* iron trialuminide [P42/mnm]: r²SCAN elastic stiffness constant C11 241 GPa, elastic stiffness constant C12 61.1 GPa, elastic stiffness constant C13 89.4 GPa, elastic stiffness constant C33 146 GPa, elastic stiffness constant C44 107 GPa, elastic stiffness constant C66 101 GPa
* Rb5NaF6 [C2/m]: HSE calculated energy gap 7.60 eV
* C11H11ClO3 [P21]: r²SCAN+rVV10 bulk modulus B_0 11 GPa
* amorphous Al54Y31Si15 oxide: r²SCAN with HSE06's shift (remark: a learned potential made the glass) calculated Tauc bandgap E_g 5.912 eV, real part of the refractive index at 633 nm 1.754
* BaZrO3 [I4/mcm], Zr 3d core level, reference: zirconium, in space group 194: r²SCAN binding energy with respect to the top of the valence band 179.17 eV, core-level shift (CLS) 0.37 eV, initial-state CLS -1.86 eV, final-state contribution to the core-level shift 2.24 eV
* beta-selenious anhydride: r²SCAN+rVV10 modulus of rigidity (G) 18 GPa, Young modulus 45 GPa
* rutile germanium(IV) oxide, oxygen divacancy (VO–VO): HSE (remark: at or just beyond a band edge in HSE06) trap level E_t − E_v (0/2-) 4.00 eV, trap depth E_c − E_t (0/2-) -0.27 eV
* La3Ni2Ir7 [R-3m]: r²SCAN reflectivity at 450 nm 58 %, reflectivity at 550 nm 64 %, reflectivity at 633 nm 67 %, reflectivity at 650 nm 67 %
* Cu2B2Se3S [C2], CB electrons: r²SCAN+SOC Seebeck coefficient at 300 K and a carrier concentration of 1e+18 cm⁻³ -397 μV K⁻¹, Seebeck coefficient at 300 K and a carrier concentration of 1e+19 cm⁻³ -209 μV K⁻¹, Seebeck coefficient at 300 K and a carrier concentration of 1e+20 cm⁻³ -94 μV K⁻¹, Seebeck coefficient at 300 K and a carrier concentration of 1e+21 cm⁻³ -37 μV K⁻¹
* RbPbMnBr5 [C2/c]: r²SCAN+U+rVV10 shifted to the HSE06 gap refractive index in the long-wavelength limit 1.88, high-frequency relative permittivity 3.54, index of refraction n for 589 nm light 1.95, long-wavelength birefringence 0.042, birefringence Δn at 589 nm 0.048, V_d 19
* P63/mmc Mg(0001) on Pnma NiGe(001): r²SCAN+rVV10 work of separation per unit area 2.16 J/m^2, closest atomic contact across the interface 2.62 angstrom, work function difference (Mg minus NiGe) -0.680 eV
* Y3Zn11 [Immm]: r²SCAN ħΩ_p 4.2 eV, root-mean-square Fermi velocity 0.54 ×10⁶ m/s, N_↑(E_F) + N_↓(E_F) 0.41 per eV per atom, λ_e-ph 0.45, transport electron-phonon coupling constant 0.47, energy below which phonons contribute 50% of the transport coupling constant λ_tr 12 meV
* ScNi6Zn6 [Immm]: r²SCAN ε_2^inter(3 eV) 12, ε_2^inter(5 eV) 5.7
* Ti2Rh [I4/mmm]: r²SCAN mean atoms-in-molecules (AIM) charge on Rh -1.61 e
* HfV2O7 [Pa-3], holes: HSE06+SOC (remark: The holes are so heavy that they may hop rather than move in bands, which the calculation assumes) Seebeck coefficient at 900 K and a carrier concentration of 1e+18 cm⁻³ 835 μV K⁻¹, Seebeck coefficient at 900 K and a carrier concentration of 1e+19 cm⁻³ 637 μV K⁻¹, Seebeck coefficient at 900 K and a carrier concentration of 1e+20 cm⁻³ 438 μV K⁻¹, Seebeck coefficient at 900 K and a carrier concentration of 1e+21 cm⁻³ 239 μV K⁻¹
* manganese disulphide [P-3m1]: r²SCAN+rVV10 (remark: may be too low, without LO-TO splitting) frequency of the highest phonon mode 399 cm^-1